Computed values

With r2SCAN, we obtain for Ta2O2N (space group P-6m2) a unit-cell volume of 63.90 Å³ and a number of formula units Z of 1.

Calculations on SnNiCuAu (space group Pmn21) with rev-vdW-DF2 yield a unit-cell volume (8 atoms) of 121.9 Å³.

With r2SCAN, we obtain for CsNa2AsO4 (space group I-42m) a volume of the unit cell of 270.4 Å³ and a number of formula units Z of 2.

With PET-OMAD-S (machine-learned potential), we obtain for Rh2Ta (space group Cmmm) a unit cell volume of 176.0 Å³, a number of formula units Z of 4 and a volume per atom of 14.67 Å³.

With HSE06+D3, we obtain for Si8H19AlCl2N2 (space group P21) a unit-cell volume (64 atoms) of 965.5 Å³ and a volume per atom of 15.09 Å³.

Calculations on SnIn2Ag (space group P-3m1) with r2SCAN yield a unit-cell volume (Z = 1) of 103.2 Å³.

With r2SCAN, we obtain for GaIn3Mg2O8 (space group R-3m) a unit-cell volume (hexagonal axes) of 513.0 Å³, a number of atoms in the cell of 42 and a volume per atom of 12.21 Å³.

Calculations on wolframite-type NbScO4 with HISS yield a unit cell volume (12 atoms) of 137.4 Å³.

With PBEsol, we obtain for NbHfPb2O6 (space group P4/mmm) a cell volume V of 135.2 Å³ and a number of formula units Z of 1.

With r²SCAN+rVV10, we obtain for VNiSe4 (space group Cm) a unit-cell volume of 237.4 Å³ and a number of atoms in the cell of 12.

With r2SCAN, we obtain for NaZn2GaTe4 (space group I-42m) a cell volume V (Z = 2) of 499.5 Å³.

Calculations on ZnLi3 (space group Pm-3m) with MS2 yield a cell volume V (4 atoms) of 64.95 Å³.